First-principles data

We ran BEEF-vdW on ScInSb2Te6 [R3m] and found that its unit cell volume (hexagonal axes, Z = 3) is 1017 Å³. When corundum-type Rh₂O₃ is calculated with DFT-PBE, the volume of the conventional unit cell (hexagonal axes, Z = 6) is 326.8 Å³. When Cs₂RbKF₄ [P2/m, #10] is calculated with DFT-HSE06, the unit cell volume is 195.5 Å³ and the number of formula units Z is 1. We ran DFT-r2SCAN on PbCdTeO₆ [P321, #150] and found that its cell volume V (Z = 3) is 358.0 Å³.